Computed values

DFT-r2SCAN run on La2O (space group P4/mmm), substitutional nitrogen on the oxygen site, sublattice concentration 1/8 finished: ΔE_sub = 3.04 eV
r²SCAN+D4 run on InAl2P2Sb (space group Cm), substitutional nitrogen on the phosphorus site (next to 3 Al and 1 In), sublattice concentration 1/12 finished: ΔE_sub = 0.50 eV
HSE06+D3(BJ) run on In4Ga4SeTe7 (space group Pm), substitutional aluminum on the gallium site (site 2 of 4), sublattice concentration 1/8 (remark: doubtful: it includes the strain energy of another functional's geometry) finished: ΔE_sub = -0.02 eV
r²SCAN+rVV10 run on monoclinic indium germanate, substitutional lithium on the germanium site, sublattice concentration 1/6 finished: ΔE_sub = 6.78 eV
DFT-PBEsol run on HfNiP (space group P-6m2), substitutional iron on the nickel site, sublattice concentration 1/12 finished: ΔE_sub = 0.73 eV
DFT-r2SCAN run on Mg2Ir5GaB2 (space group P4/mbm), substitutional zinc on the gallium site, sublattice concentration 1/4 finished: ΔE_sub = 0.71 eV
DFT (LDA) run on CsCl2 (space group I4/mmm), K substituting for Cs, 1 in 10 (remark: doubtful: it includes the strain energy of another functional's geometry) finished: ΔE_sub = 0.26 eV
SevenNet-l3i5 (machine-learned potential) run on Zr3TiN4 (space group P-1), substitutional carbon on the nitrogen site (next to 1 Ti and 5 Zr), sublattice concentration 1/16 finished: ΔE_sub = 1.55 eV
DFT-HSE06 run on AgCdAlTe3 (space group Cm), substitutional cobalt on the aluminum site, sublattice concentration 1/6 finished: ΔE_sub = 1.04 eV
r²SCAN+SOC run on Y3Zn2Ga4 (space group C2/m), substitutional zirconium on the yttrium site (site 2 of 2), sublattice concentration 1/9 finished: ΔE_sub = 0.52 eV
MACE-MPA-0 (machine-learned potential) run on MgMn2Pd5 (space group C2/m), substitutional silver on the palladium site (next to 2 Mg, 4 Mn and 6 Pd), sublattice concentration 1/20 finished: ΔE_sub = 0.64 eV
DFT-PBEsol run on Ba4CaInAl5 (space group P-6m2), Hg substituting for Al (4-fold site), 1 in 20 finished: ΔE_sub = -0.18 eV
DFT (LDA) run on Ga2Al2NP3 (space group Pm), substitutional oxygen on the nitrogen site (next to 2 Al and 2 Ga), sublattice concentration 1/4 (remark: doubtful: it includes the strain energy of another functional's geometry) finished: ΔE_sub = -1.52 eV
DFT-PBEsol run on HfNb2Mo3 (space group P4/mmm), substitutional scandium on the niobium site, sublattice concentration 1/8 finished: ΔE_sub = 1.11 eV
DFT-HSE06 run on Bi2STeI2, Br substituting for I (site 2 of 2) in a sheet, 1 in 12 (remark: doubtful: it includes the strain energy of another functional's geometry) finished: ΔE_sub = -0.30 eV
MACE-MPA-0 (machine-learned potential) run on In3AlAs4 (space group Pm), substitutional cadmium on the aluminum site (site 1 of 2), sublattice concentration 1/4 finished: ΔE_sub = 0.48 eV
rev-vdW-DF2 run on LaPtAs (space group P63/mmc), substitutional aluminum on the arsenic site, sublattice concentration 1/12 (remark: doubtful: it includes the strain energy of another functional's geometry) finished: ΔE_sub = 0.86 eV
DFT-HSE06 run on Ga2AlAsSb2 (space group Cm), substitutional germanium on the aluminum site, sublattice concentration 1/6 (remark: doubtful: it includes the strain energy of another functional's geometry) finished: ΔE_sub = 1.65 eV